Formula & Space group & Theory & Volume-specific absorption cross-section σ_abs/V of a small sphere in H₂O (400–700 nm) [μm²/μm³] & Volume-specific absorption cross-section σ_abs/V of a small sphere in H₂O (700–1350 nm) [μm²/μm³] \\
\hline
Hf2IrN2 & I4/mmm & DFT-r2SCAN & 14 & 9.7 \\
Ni2PdZn3 & P4/mmm & DFT-r2SCAN & 24 & 5.3 \\
Fe2Co3Zn & Cmmm & DFT-r2SCAN & 14 & 5.5 \\
NaSn2As2 & R-3m & r²SCAN+rVV10 & 8.2 & 4.4 \\
Y3IrGa5 & P-62m & DFT-r2SCAN & 11 & 5.4 \\
Rh3PtGe4 & Pm & DFT-r2SCAN & 10 & 3.9 \\
Sr2Rh2Cu3 & C2/m & DFT-r2SCAN & 18 & 4.2 \\
Ca8Mg2Rh & C2/m & DFT-r2SCAN & 53 & 6.2 \\
HfVZn4 & F-43m & DFT-r2SCAN & 11 & 3.9 \\
Sc5RuAg4 & P4/mmm & DFT-r2SCAN & 23 & 9.2 \\
ordered W0.875Mo0.125 & Im-3m & DFT-r2SCAN & 10 & 5.5 \\
YPd6Cu6 & Immm & DFT-r2SCAN & 16 & 5.5 \\
LiTeI4 & Cccm & r²SCAN+rVV10 & 42 & 8.3 \\
La2PdCuSi2 & P-6m2 & DFT-r2SCAN & 21 & 5.8 \\
La5Ru2Ge & I4/mcm & DFT-r2SCAN & 12 & 3.8 \\
W2Ga5 & P4/mbm & DFT-r2SCAN & 12 & 4.6 \\
La5As4Te & Immm & r²SCAN+rVV10 & 9.7 & 2.4 \\
TaNbMnFe & F-43m & DFT-r2SCAN & 8.8 & 3.5 \\
YSc2RhGa3Ge2 & Amm2 & DFT-r2SCAN & 9.8 & 3.0 \\
YIn & Pnma & DFT-r2SCAN & 17 & 4.8 \\
YGa4 & Imma & DFT-r2SCAN & 8.5 & 2.5 \\
Mg3HfZr12 & P4/mmm & DFT-r2SCAN & 15 & 4.1 \\
Pt2PdSn & P4/mmm & DFT-r2SCAN & 11 & 2.1 \\
IrPdZnIn & Pmmm & DFT-r2SCAN & 18 & 6.2 \\